1. K3O9Os2Y (P-3m1), 189Os Mössbauer spectrum: r²SCAN Os IS (vs. 189Ir source) -0.83 mm/s
2. OsRuSiTi (F-43m), 189Os Mössbauer spectrum: r²SCAN Os IS (vs. 189Ir source) 0.32 mm/s, nuclear quadrupole coupling constant of osmium 0.00 mm/s